| crystal | symmetry | theory | result |
|---|---|---|---|
| CaLu2SnO6 | R3 | PBEsol | lowest ω_opt(Γ) (< 0 if imaginary) 118.3 cm⁻¹; relative permittivity ε_r (electronic contribution, averaged over directions) 4.177; mean long-wavelength refractive index 2.044; birefringence n_∥ − n_⊥ relative to the optic axis -0.060 |
| KCoHfSe3 | P2_1/m | HSE06 | computed direct band gap 1.26 eV; computed fundamental gap including spin–orbit effects 1.16 eV |